Computed values

| Formula | Space group | Functional | Result |
|---|---|---|---|
| Co4Ga3Al | No. 123 | r²SCAN | centroid of the Co-projected phonon DOS 206 cm⁻¹; centroid of the Ga-projected phonon DOS 195 cm⁻¹; centroid of the Al-projected phonon DOS 323 cm⁻¹ |
| KV(HPO3)2 | No. 36 | r2SCAN+U | centroid of the K-projected phonon DOS 107 cm⁻¹; centroid of the V-projected phonon DOS 299 cm⁻¹; centroid of the H-projected phonon DOS 1488 cm⁻¹; centroid of the P-projected phonon DOS 586 cm⁻¹; centroid of the O-projected phonon DOS 477 cm⁻¹ |
| RbGd2CuS4 | Cmcm | r²SCAN | centroid of the Rb-projected phonon DOS 86 cm⁻¹; centroid of the Gd-projected phonon DOS 106 cm⁻¹; centroid of the Cu-projected phonon DOS 117 cm⁻¹; centroid of the S-projected phonon DOS 229 cm⁻¹ |
| 3R-TaSe2 | - | r2SCAN+rVV10 | centroid of the Se-projected phonon DOS 178 cm⁻¹ |
| YAgP2S6 | No. 163 | r2SCAN+rVV10 | centroid of the Ag-projected phonon DOS 40 cm⁻¹; centroid of the Y-projected phonon DOS 142 cm⁻¹; centroid of the P-projected phonon DOS 408 cm⁻¹; centroid of the S-projected phonon DOS 244 cm⁻¹ |
| LiBeBO3 | No. 2 | r²SCAN | centroid of the Li-projected phonon DOS 430 cm⁻¹; centroid of the Be-projected phonon DOS 663 cm⁻¹; centroid of the B-projected phonon DOS 920 cm⁻¹; centroid of the O-projected phonon DOS 538 cm⁻¹ |
| CaTi4O9 | P4/n | r²SCAN | centroid of the Ca-projected phonon DOS 213 cm⁻¹; centroid of the Ti-projected phonon DOS 346 cm⁻¹; centroid of the O-projected phonon DOS 440 cm⁻¹ |
| Cd4SeS3 | No. 160 | r2SCAN+rVV10 | centroid of the Cd-projected phonon DOS 99 cm⁻¹; centroid of the Se-projected phonon DOS 154 cm⁻¹; centroid of the S-projected phonon DOS 248 cm⁻¹ |
| Hg4TeS3 | No. 31 | r2SCAN+rVV10 | phonon band center 129 cm⁻¹; Debye temperature from the first moment of the phonon density of states 248 K; maximum phonon gap width Δω_max 61 cm⁻¹; vibrational energy at 0 K 24.0 meV/atom; specific heat at constant volume at 298 K 0.185 J/g·K |
| Pb2As3O6Br | P21/m | r²SCAN | centroid of the Pb-projected phonon DOS 72 cm⁻¹; centroid of the As-projected phonon DOS 227 cm⁻¹; centroid of the O-projected phonon DOS 411 cm⁻¹; centroid of the Br-projected phonon DOS 67 cm⁻¹ |
| KNdW2O8 | No. 12 | r²SCAN | centroid of the K-projected phonon DOS 137 cm⁻¹; centroid of the Nd-projected phonon DOS 136 cm⁻¹; centroid of the W-projected phonon DOS 198 cm⁻¹; centroid of the O-projected phonon DOS 460 cm⁻¹ |
| Mg2PSe | R3m | r²SCAN | centroid of the Mg-projected phonon DOS 214 cm⁻¹; centroid of the P-projected phonon DOS 248 cm⁻¹; centroid of the Se-projected phonon DOS 122 cm⁻¹ |
| half-Heusler TiCoAs | No. 216 | r²SCAN | centroid of the Ti-projected phonon DOS 259 cm⁻¹; centroid of the Co-projected phonon DOS 239 cm⁻¹; centroid of the As-projected phonon DOS 207 cm⁻¹ |
| Cs2UO2Br4 | No. 14 | r2SCAN+rVV10 | centroid of the Cs-projected phonon DOS 55 cm⁻¹; centroid of the U-projected phonon DOS 130 cm⁻¹; centroid of the O-projected phonon DOS 409 cm⁻¹; centroid of the Br-projected phonon DOS 91 cm⁻¹ |
| Ca3HfZr2N6 | No. 12 | r²SCAN | centroid of the Ca-projected phonon DOS 248 cm⁻¹; centroid of the Hf-projected phonon DOS 140 cm⁻¹; centroid of the Zr-projected phonon DOS 201 cm⁻¹; centroid of the N-projected phonon DOS 454 cm⁻¹ |
| HfS | No. 109 | r²SCAN | centroid of the Hf-projected phonon DOS 140 cm⁻¹; centroid of the S-projected phonon DOS 317 cm⁻¹ |